DFT results

- ordered ZrTa$_{0.5}$Nb$_{0.5}$Ge [Immm]: HSE06 lowest zone-center optical phonon frequency (negative if imaginary) 121.1 1/cm
- Ni$_2$ZrP$_2$ [I4/mmm], +1% isotropic strain within the (100) plane: HSE06 lowest zone-center optical phonon frequency (negative if imaginary) 144.5 1/cm
- Rb2MgIBr3 [Immm], at 1.5 GPa: HSE06 calculated E$_g$ 4.55 eV
- SnMgK$_2$Te$_4$ [I-42m]: r²SCAN+rVV10 Sn–Te nearest-neighbor distance 2.77 angstrom, Mg–Te nearest-neighbor distance 2.84 angstrom, K–Te nearest-neighbor distance 3.64 angstrom
- CsSmSiS4 [P212121], Sm on Cs's site: DD-RSH-CAM (remark: 4f levels left out) transition level ε(+1/+2) measured from the VBM 2.70 eV, transition level ε(+1/+2) measured down from the CBM 1.98 eV, transition level ε(0/+1) measured from the VBM 3.66 eV, transition level ε(0/+1) measured down from the CBM 1.01 eV, transition level ε(-1/0) measured from the VBM 4.30 eV, transition level ε(-1/0) measured down from the CBM 0.38 eV
- ordered Cs$_{0.5}$Li$_{0.5}$Cl [C2/c]: r²SCAN+rVV10 CBM effective mass 0.44 mₑ
- Cd$_5$Mg$_2$STe$_6$ [R3m]: HSE06 calculated E$_g$ 1.29 eV
- InNi$_2$Ti$_2$ [P4/mbm]: PET-OMat-S (machine-learned potential) mean atomic volume 15.0 Å3/atom
- alpha-elemental boron [R-3m]: r²SCAN 1D RMS atomic displacement (B, 0 K) 5.0 pm, 1D RMS atomic displacement (B, 300 K) 5.7 pm
- corundum aluminum(III) oxide, Sb diffusing interstitially, singly negative: CCSD(T) embedded in RPA+ (remark: In r2SCAN a form with the displaced host atom further from the guest, or the host further rearranged, lies up to 0.2 eV below the lowest compact form; this method missed its lab check) E$_{mig}$ for diffusion in three dimensions 1.11 eV
- MoTaB$_2$ [Amm2]: a learned potential, at 300 K with vibrations, on a structure that the potential relaxed and DFT didn't MLIP atomic volume at room temperature with phonon contributions 10.77 Å3/atom
- CaZnAsF [P4/nmm]: HSE06 with spin–orbit coupling intrinsic thermopower at 900 K with a scattering rate proportional to the density of states -836 uV/K
- VPdGeSi [Pmn21]: PET-OMat-S (machine-learned potential) E$_f$ -0.27 eV atom⁻¹
- Al$_2$IrLi [Fm-3m]: r²SCAN ε$_2$ at 3 eV excluding the intraband (Drude) term 8.7, ε$_2$ at 5 eV excluding the intraband (Drude) term 7.2
- InGa7As8 [F-43m], electrons: HSE06 with spin–orbit coupling maximum PF/τ at room temperature with a Seebeck coefficient of at least 100 μV/K in magnitude 0.94 ×10¹⁰ W/(m K² s), maximum PF/τ at 600 K with a Seebeck coefficient of at least 100 μV/K in magnitude 2.6 ×10¹⁰ W/(m K² s)
- 1T-zirconium disulphide [P-3m1], cell and ions relaxed in r2SCAN+rVV10: HISS calculated smallest valence-to-conduction band separation at the same k-point 2.86 eV
- Ba2MgGe2O7 [P-421m], at 600 K: r²SCAN median mean free path of heat-carrying phonons 19 nm, median heat-carrier speed 2.4 km/s, median heat-carrier lifetime 6.4 ps
- gallium(III) antimonide (GaSb), vacancy–H complex (Vac$_{Sb}$–H$_{i}$): r²SCAN (remark: v_Sb–H_i(-1) can rearrange into a lower defect; v_Sb–H_i(-3) can rearrange into a lower defect; v_Sb–H_i can rearrange into a lower defect; at or just beyond a band edge in HSE06) transition level ε(-3/-1) measured from the VBM 0.61 eV
- SnPtS$_4$ [P2/m]: HSE06 calculated single-layer band gap 2.13 eV
- PdRhY$_2$ [P4/mmm]: r²SCAN 4d-projected electron count per Y site in the occupied bands 2.0, barycentre of the filled part of the Y 4d band referenced to the Fermi energy -2.52 eV, 4d-projected electron count per Rh site in the occupied bands 8.4, barycentre of the filled part of the Rh 4d band referenced to the Fermi energy -2.36 eV, 4d-projected electron count per Pd site in the occupied bands 9.3, barycentre of the filled part of the Pd 4d band referenced to the Fermi energy -3.58 eV
- MnAg$_3$O$_4$ [C2/c]: r²SCAN+U E_above_hull 128 meV atom⁻¹, crystal density 6.44 g/cm^3
- LaMg$_3$(110) on a VN(100) substrate: r²SCAN+rVV10 work of interfacial separation 1.96 J/m^2, shortest film–substrate distance 2.11 angstrom, CPD -0.05 eV
- La2Ni9Si [Cmmm], neutral Ni vacancy (site 2 of 4), 36-atom cell: HISS density of states within about 0.4 eV of the Fermi energy 0.432 states/eV per atom
- V$_2$TiSrO$_8$ [P-3m1]: r²SCAN m$_e$* (∥ ab) 1.1 mₑ, m$_e$* along c 3.3 mₑ
- CuIrTiHf [F-43m]: r²SCAN colour parameter L* 70, a* 16, b* 15, C* (CIELAB color) 22
- ordered AlSe$_{0.5}$S$_{0.5}$ [P3m1], lattice fixed to that of Ga$_2$SeS: DD-PBE0 calculated E$_g$ 2.29 eV
- MgNb2C [R-3m]: PET-MAD-S 1.6 (machine-learned potential) single-crystal elastic constant C44 56.63 GPa, ω$_{max}$(Γ) of the simulation cell 647.5 1/cm, Poisson's ratio (Voigt–Reuss–Hill average) 0.273, polycrystalline longitudinal sound velocity 6.536 km/s, polycrystalline shear wave velocity 3.650 km/s, Debye temperature from elastic constants 486.2 K
- Al$_2$NaS$_3$I [Cm], lattice fixed to that of AgAl$_2$S$_3$I: r²SCAN (remark: without LO-TO splitting) top zone-centre optical mode 486 1/cm
- Ru8Ga [I4/mmm]: r²SCAN+rVV10 calculated E$_g$ 0.00 eV
- Ta3RuN [Cmcm]: r²SCAN ε$_2$ at 3 eV excluding the intraband (Drude) term 17, ε$_2$ at 5 eV excluding the intraband (Drude) term 12
- Ba$_3$AsO [Pm-3m]: r²SCAN mean atomic volume 29.7 Å3/atom
- PuMg$_3$Li$_2$O$_6$ [C2/m]: r²SCAN shifted to the HSE06 gap photon energy hν at the 1 per micron onset of direct absorption 3.69 eV, calculated absorption onset relative to the band gap 0.14 eV, photon energy hν at the 10 per micron onset of direct absorption 6.42 eV, direct-transition absorption coefficient α(589 nm) 0.00 per μm, ideal solar conversion efficiency of a 0.5 micron thick PV cell without phonon-assisted absorption 0.6 %